## CsOs2O6 in #227
PBE0 results
spin moment of Os: 1.00 μB